Simulation summary

When Cs2MgPbSe4 (I-42m) is calculated with HSE06, the unit-cell volume is 552.6 Å³, the number of formula units Z is 2 and the volume per atom is 34.54 Å³. We ran PBEsol on TiNb2Ru3 (P4/mmm) and found that its unit-cell volume is 90.02 Å³ and its number of formula units Z is 1. We ran PBEsol on cubic CdCl3Cs (Pm-3m) and found that its unit-cell volume is 140.5 Å³ and its number of atoms in the cell is 5. We ran r2SCAN+rVV10 on LaO6PdSb (P312) and found that its unit-cell volume (Z = 1) is 122.9 Å³ and its volume per atom is 13.66 Å³. We ran revTPSS on Ca3GaPt3 (Cmcm) and found that its unit-cell volume is 606.8 Å³, its number of formula units Z is 4 and its volume per atom is 21.67 Å³. When CGaOY (P63mc) is calculated with HSE06, the unit-cell volume (Z = 2) is 108.8 Å³. We ran r2SCAN on Ni2PdPtTe6 (R3) and found that its unit-cell volume (hexagonal axes) is 699.3 Å³ and its number of formula units Z is 3. We ran PBEsol on Fe3Ta2V (P63/mmc) and found that its unit-cell volume is 156.3 Å³ and its number of atoms in the cell is 12. We ran r2SCAN on Sc3Ga4 (I4/mmm) and found that its unit-cell volume (14 atoms) is 267.0 Å³. We ran r2SCAN+rVV10 on Ag2Cl8Na4Sn (I4/mmm) and found that its unit-cell volume (30 atoms) is 691.5 Å³. When AsGa2P (Pmc21) is calculated with GAM, the unit-cell volume is 181.9 Å³ and the number of atoms in the cell is 8. We ran revPBE on AsMn (Pnma) (remark: doubtful) and found that its unit-cell volume is 140.2 Å³ and its number of atoms in the cell is 8. When GeHf5N8 (I-4) is calculated with PBE, the unit-cell volume is 415.4 Å³ and the number of formula units Z is 2. When Ti2CoRuSi2 (R3m) is calculated with PET-OMat-S (machine-learned potential), the unit-cell volume (hexagonal axes, Z = 3) is 280.8 Å³. When AlTa (P4/mmm) is calculated with PBE, the unit-cell volume (Z = 1) is 33.63 Å³. We ran r2SCAN on WC-type HfS (P-6m2) and found that its unit-cell volume (Z = 1) is 34.24 Å³. When Ca3GeNi7Si (R3m) is calculated with HSE06, the unit-cell volume (hexagonal axes, Z = 3) is 540.8 Å³. When B3In2P5 (Imm2) is calculated with PBE+D3, the unit-cell volume (20 atoms) is 325.8 Å³ and the volume per atom is 16.29 Å³. We ran r2SCAN on Cs2H5In (P4/mmm) and found that its unit-cell volume (Z = 1) is 176.7 Å³. We ran rSCAN on CP2Rb2 (C2/m) and found that its unit-cell volume is 327.9 Å³ and its number of formula units Z is 2. When Co8Cu6Ni (P-3m1) is calculated with r2SCAN, the unit-cell volume is 331.2 Å³ and the number of atoms in the cell is 30. We ran r2SCAN+D3(BJ) on hexagonal GaTe (P63/mmc) and found that its unit-cell volume (8 atoms) is 243.3 Å³ and its volume per atom is 30.42 Å³. When SnGeS2SeTe (P1) is calculated with r2SCAN+D3(BJ), the unit-cell volume is 300.6 Å³, the number of formula units Z is 2 and the volume per atom is 25.05 Å³. When AlGaN2 (P3m1) is calculated with PBE, the unit-cell volume (4 atoms) is 45.05 Å³.